First-principles data

crystal & functional & remark & result \\
\hline
NiAl (110)/Ti-ended Mn5Si3-structured Ti₅Si₃ (101̄1) stack & r²SCAN+rVV10 & - & interface separation energy 3.33 J/m^2; work of adhesion Wad (at most 2γ_metal) 3.33 J/m^2; Young's contact angle 48 deg; interfacial distance 1.48 Å \\
Cu (111)/M′-fergusonite-structured YTaO₄ (010) stack & r²SCAN+rVV10 & this method failed a lab check: a work of adhesion's change between two substrates & interface separation energy 0.68 J/m^2; work of adhesion Wad (at most 2γ_metal) 0.68 J/m^2; Young's contact angle 129 deg \\
WC (101̄0) (P6̄m2) on top of PbTiO₃ (100) (Pm3̄m), coincidence cell 2 & r²SCAN+rVV10 & this method failed a lab check: work of separation & work of separation per unit area 1.04 J/m^2 \\
LuVO₄ (110) (I4₁/amd) on top of SnO₂ (100) (P4₂/mnm), coincidence cell 2 & r²SCAN+rVV10 & - & work of separation per unit area 2.18 J/m^2; shortest distance across the interface 1.91 Å; interface dipole (ID) -0.857 eV \\
GdAlO₃ (100) (Pnma) on top of K₂SO₄ (010) (Pnma) & r²SCAN+rVV10 & - & work of separation per unit area 0.850 J/m^2; shortest distance across the interface 1.99 Å; interface dipole (ID) 1.33 eV \\
ZrSiSe (001) (P4/nmm) on top of Sc₂S₃ (001) (Fddd) & r²SCAN+rVV10 & this method failed a lab check: work of separation & work of separation per unit area 0.42 J/m^2 \\
ZrAl₃ (101) (I4/mmm) on top of Ti₃Al (101̄0) (P6₃/mmc) & r²SCAN+rVV10 & - & work of separation per unit area 3.40 J/m^2; shortest distance across the interface 2.50 Å; contact potential difference 0.830 eV \\
Li₃NbO₄ (100) (I4̄3m) on top of Ga₂O₃ (100) (C2/m) & r²SCAN+rVV10 & - & work of separation per unit area 1.70 J/m^2; shortest distance across the interface 1.96 Å; interface dipole (ID) -1.02 eV \\
Si₂N₂O (110) (Cmc2₁) on top of Ca₃BN₃ (110) (P4/mmm) & r²SCAN+rVV10 & - & work of separation per unit area 2.04 J/m^2; shortest distance across the interface 1.72 Å; interface dipole (ID) 2.28 eV \\
YbHg (111) (Pm3̄m) on top of V₆C₅ (0001) (P3₁12) & r²SCAN+rVV10 & - & work of separation per unit area 2.65 J/m^2; shortest distance across the interface 2.33 Å; contact potential difference -1.78 eV \\
R-3m MoB2(01-12) on R-3m Bi2Se3(0001) & r²SCAN+rVV10 & this method failed a lab check: work of separation & work of separation per unit area 1.25 J/m^2 \\
Ti₂AlC (0001) (P6₃/mmc) on top of In₂Ge₂O₇ (110) (C2/m) & r²SCAN+rVV10 & this method failed a lab check: work of separation & work of separation per unit area 4.26 J/m^2 \\
CaZrO₃ (010) (Pnma) on top of Ge (100) (Fd3̄m) & r²SCAN+rVV10 & - & work of separation per unit area 1.19 J/m^2; shortest distance across the interface 1.86 Å; interface dipole (ID) -1.16 eV \\
TiRu (111) (Pm3̄m) on top of CdS (0001)B (P6₃mc), coincidence cell 4 & r²SCAN+rVV10 & this method failed a lab check: work of separation & work of separation per unit area 3.03 J/m^2 \\
CuSe₂ (010) (Pnnm) on top of TaN (100) (Fm3̄m), coincidence cell 2 & r²SCAN+rVV10 & - & work of separation per unit area 1.75 J/m^2; shortest distance across the interface 2.61 Å; contact potential difference 2.26 eV \\
CaMg₂Sb₂ (0001) (P3̄m1) on top of SiGe (110) (F4̄3m), coincidence cell 2 & r²SCAN+rVV10 & - & work of separation per unit area 0.967 J/m^2; shortest distance across the interface 2.56 Å; interface dipole (ID) -1.54 eV \\
Nd₂O₂Se (011̄1) (P3̄m1) on top of SrZrO₃ (001) (Pnma) & r²SCAN+rVV10 & - & work of separation per unit area 1.23 J/m^2; shortest distance across the interface 2.04 Å; interface dipole (ID) -0.33 eV \\
Si₂CN₄ (100) (Aea2) on top of KI (100) (Fm3̄m) & r²SCAN+rVV10 & - & work of separation per unit area 0.274 J/m^2; shortest distance across the interface 2.65 Å; interface dipole (ID) 0.638 eV \\
Ag₂BaS₂ (0001) (P3̄m1) on top of ZrMo₂O₈ (201̄) (C2/c) & r²SCAN+rVV10 & - & work of separation per unit area 0.570 J/m^2; shortest distance across the interface 2.45 Å; interface dipole (ID) -1.24 eV \\
ZnO (101̄0) (P6₃mc) on top of Zn₂SnO₄ (101) (Imma) [spinel (111)] & r²SCAN+rVV10 & - & work of separation per unit area 1.86 J/m^2; shortest distance across the interface 1.86 Å; interface dipole (ID) 0.599 eV \\
AlN (0001)A (P6₃mc) on top of MoS₂ (0001) (P6₃/mmc) & r²SCAN+rVV10 & - & work of separation per unit area 0.791 J/m^2; shortest distance across the interface 2.53 Å; interface dipole (ID) 0.00315 eV \\
NiAl(110) on LiCl(110) (rock salt structure) & r²SCAN+rVV10 & this method failed a lab check: a work of adhesion's change between two substrates & interface separation energy 0.39 J/m^2; work of adhesion Wad (at most 2γ_metal) 0.39 J/m^2; Young's contact angle 144 deg \\
Cu (100) (Fm3̄m) on top of SrAs (101̄0) (P6̄2m) & r²SCAN+rVV10 & this method failed a lab check: work of separation & work of separation per unit area 1.73 J/m^2 \\
Pnma PdSi(011) on C2/c SnNb2O6(100) & r²SCAN+rVV10 & this method failed a lab check: work of separation & work of separation per unit area 0.95 J/m^2 \\